1. Tl2InAlSe4 (I-42m, No. 121): r²SCAN+rVV10 unit cell volume 430.7 Å³, number of formula units Z 2, volume per atom 26.92 Å³
2. SrCd3In6O12Te (R3m, No. 160): PBEsol unit cell volume (hexagonal axes, Z = 3) 1424 Å³
3. Bi3Se4Br (C2/m, No. 12): optB86b-vdW unit cell volume 921.3 Å³, number of formula units Z 4, volume per atom 28.79 Å³
4. La3AlO6 (Cmc21, No. 36): r2SCAN unit cell volume (40 atoms) 620.3 Å³
5. Y6P5 (C2/m): r2SCAN unit cell volume 539.4 Å³, number of atoms in the cell 22, volume per atom 24.52 Å³
6. C11H15CuCl2N2O2 (P1, No. 1): r²SCAN+D3(BJ) unit cell volume (Z = 1) 317.5 Å³
7. PtBi2 (Fm-3m): r2SCAN unit cell volume 316.2 Å³, number of formula units Z 4, volume per atom 26.35 Å³
8. BaAs2 (P6/mmm, No. 191): PBEsol unit cell volume 82.39 Å³, number of formula units Z 1, volume per atom 27.46 Å³